Crystal & Symmetry & System & Method & Remark & Result & experimental value \\
\hline
Li$_{5}$UO$_{5}$ & C2/m, No. 12 & - & DFT-HSE06 & - & sizes of the largest moments within atomic spheres (U) 0.85 μB & - \\
BaPbTi$_{2}$O$_{6}$ & Pmm2, No. 25 & - & TPSS & - & theoretical smallest direct gap 2.250 eV & - \\
ordered TiS$_{0.5}$Se$_{0.5}$Te & R3m, no. 160 & - & DFT (LDA) & - & density of states within about 0.2 eV of the Fermi level 0.616 states/eV per atom & - \\
HgZn$_{3}$Te$_{4}$(120) surface & Pmn2$_{1}$, No. 31 & - & the study of adsorption in HSE06+D4 (starting from r²SCAN+rVV10's structures) & - & adsorption energy of CO by HSE06+D4 -0.31 eV & - \\
Li$_{3}$PdGa$_{3}$O$_{8}$ & R-3m, No. 166 & - & DFT-r2SCAN & - & energy above hull 45 meV/atom; cohesive energy 4.52 eV/atom; density 5.35 g/cm³ & - \\
CuInZrSe$_{2}$S & Cmcm, No. 63 & - & HSE06+SOC & - & undoped conductivity over relaxation time (600 K) 0.0027 ×10¹⁸ per Ω m s; undoped conductivity over relaxation time (900 K) 0.073 ×10¹⁸ per Ω m s & - \\
PrYO$_{3}$/4H-SiC interface & - & - & dielectric-dependent PBE0 & a learned potential made the glass; 4f levels left out & theoretical insulator gap 5.382 eV & - \\
LiTlI4 & I-4 & - & r²SCAN+rVV10 shifted to the HSE06 gap & - & theoretical onset above band gap 0.10 eV; onset of direct absorption at 10 per μm 2.42 eV; direct absorption at 589 nm 0.00 per μm; efficiency of an ideal solar cell 0.5 μm thick by direct absorption 18.3 % & - \\
ScFeCo$_{2}$ & R-3m, No. 166 & - & DFT-r2SCAN & - & mean Bader basin volume (Sc) 10.9 Å³; mean Bader basin volume (Fe) 13.7 Å³; mean Bader basin volume (Co) 14.9 Å³ & - \\
Sr$_{3}$Cd$_{2}$As$_{2}$S$_{2}$ & R-3m, No. 166 & - & r²SCAN+rVV10 & - & density 4.92 g/cm³; energy above competing phases 11 meV/atom; cohesive energy 3.84 eV/atom & - \\
CaCuScTe$_{3}$ & P2$_{1}$/m, No. 11 & holes & r²SCAN+SOC & The undoped crystal's own electrons and holes change the coefficient by 10 μV/K or more up to 10¹⁹ per cm³ at 600 K and up to 10²⁰ at 900 K, and the second set's often at heavier doping and lower temperature too. Those values, of which some even have their sign reversed, hang on the gap, and on giving electrons and holes the same relaxation time. r2SCAN usually makes a gap too narrow. HSE06 gives these bands a gap of 0.70 eV & Seebeck coefficient at 900 K (doping 1e+18 per cm³) -6 μV/K; Seebeck coefficient at 900 K (doping 1e+19 per cm³) 66 μV/K; Seebeck coefficient at 900 K (doping 1e+20 per cm³) 201 μV/K; Seebeck coefficient at 900 K (doping 1e+21 per cm³) 76 μV/K & - \\
SrZnBi2 & Cmcm & (041) surface & r²SCAN+rVV10 & - & surface energy 0.46 J/m² & - \\
ScMg$_{3}$Pt$_{4}$ & Pmma, No. 51 & - & DFT-r2SCAN & - & density 11.60 g/cm³; energy above competing phases 7 meV/atom; cohesive energy 5.00 eV/atom; states at Fermi level 0.31 per eV per atom & - \\
half-Heusler TaIrGe & - & - & r²SCAN+rVV10 & - & energy of formation -0.68 eV per atom & - \\
Ni$_{8}$Cr$_{2}$O$_{11}$ & P-1, No. 2 & - & r²SCAN+U & - & bulk modulus 196 GPa & - \\
Sr2CaBN3 & P4/mmm & Si on B's site & r²SCAN with HSE06 band edges & further charges may be stable & zero phonon line (electron capture at charge 0) 1.22 eV; relaxation energy (electron capture at charge 0) 0.62 eV; mean phonon energy (electron capture at charge 0) 67 meV; lower bound on the Huang Rhys factor (electron capture at charge 0) 9.2; classical barrier to nonradiative capture (electron capture at charge 0) 0.14 eV; emission peak if radiative (electron capture at charge 0) 0.60 eV & - \\
HgSbAs & R3m, No. 160 & - & r²SCAN+D4 & - & exfoliation energy 19.3 meV/Å²; exfoliation energy without the dispersion term 8.7 meV/Å² & - \\
Ag2AuSn2 & P-1 & - & DFT-r2SCAN & - & bulk modulus 67 GPa & - \\
Sr$_{2}$PdPt$_{3}$Sn$_{4}$ & P-4m2, No. 115 & - & DFT-r2SCAN & - & quadrupole coupling size (Pd) 76.7 MHz; highest NQR line (Pd) 23.0 MHz & - \\
FrLiHgTeSe & C222$_{1}$, No. 20 & - & DFT-PBEsol & - & hole mass (harmonic mean over directions) 0.276 m_e; shear modulus (Hill average) 11.32 GPa; Young's modulus (Hill average) 29.03 GPa; highest zone-centre vibration of the computed cell 284.9 cm⁻¹; energy of mixing from FrLiHgSe2 and FrLiHgTe2 in the I-4m2 structure 8.632 meV/atom; Poisson's ratio (Hill average) 0.282 & - \\
BaCdSb$_{2}$ & P4/nmm, No. 129 & - & DFT-r2SCAN & - & lattice constant a 4.571 Å; lattice constant c 12.44 Å; density 6.303 g/cm³; mean distance to the nearest neighbour 3.177 Å; mean distance from Ba to its 12 nearest neighbours 3.776 Å & BaCdSb2 (SrZnBi2 type, I4/mmm): density = 6.56 g/cm³ (single crystal, X-ray density, X-ray diffraction) \\
HfGeF$_{8}$ & P2$_{1}$/c, No. 14 & - & r²SCAN+rVV10 & - & volume 14.7 Å³ per atom & - \\
Cu2ZnSnTe3Se & Cm & - & mBJ & - & theoretical excess of the least direct gap over the band gap in mBJ 0.17 eV & - \\
Eu$_{2}$YTaO$_{6}$ & P2$_{1}$/c, No. 14 & - & DFT-r2SCAN & - & electrons per atom (filled shells, Eu 5d) 0.8; band centre from the valence band top (filled shells, Eu 5d) -5.85 eV; electrons per atom (filled shells, Eu 4f) 6.9; band centre from the valence band top (filled shells, Eu 4f) -0.08 eV; electrons per atom (filled shells, Y 4d) 1.2; band centre from the valence band top (filled shells, Y 4d) -6.09 eV & - \\
Pt$_{3}$Ir/HfO$_{2}$ interface & - & - & r²SCAN with HSE06 band edges & a learned potential made the glass; doubtful & hole barrier 2.88 eV & - \\
RaVF$_{6}$ & C2/m, No. 12 & - & DFT-HSE06 & - & theoretical band gap 3.24 eV & - \\
Gd5AgS8 & I-4 & - & r²SCAN shifted to the HSE06 gap & - & theoretical onset above band gap 0.44 eV; onset of direct absorption at 10 per μm 3.11 eV; direct absorption at 589 nm 0.00 per μm; efficiency of an ideal solar cell 0.5 μm thick by direct absorption 5.9 % & - \\
6R-CaGe$_{2}$ & - & - & the RPA on formation and cohesion (on r²SCAN's orbitals) & - & cohesive energy by the RPA 3.57 eV per atom; formation energy by the RPA -0.473 eV per atom & - \\
ordered K$_{0.25}$Rb$_{0.75}$SrBi & I4mm, no. 107 & - & DFT-PBEsol & - & lowest optical phonon at the zone centre (negative if imaginary) 24.78 cm⁻¹ & - \\
SrPdAu$_{2}$ & R-3m, No. 166 & - & DFT-r2SCAN & - & shear modulus 33.7 GPa; Young's modulus 90.5 GPa; Poisson ratio 0.34; density 11.6 g/cm³; hydrostatic bulk modulus 96.6 GPa; universal anisotropy index 0.18 & - \\
ilmenite-type NiMnO$_{3}$ & - & at 300 K & r²SCAN+U & - & lattice thermal conductivity within one 100 nm grain (a) 13 W/(m K); lattice thermal conductivity within one 100 nm grain (b) 13 W/(m K); lattice thermal conductivity within one 100 nm grain (c) 11 W/(m K) & - \\
RbNaO & F-43m, No. 216 & - & DD-PBE0 & - & theoretical smallest direct gap 4.090 eV; median energy of the optical transitions 9.442 eV & - \\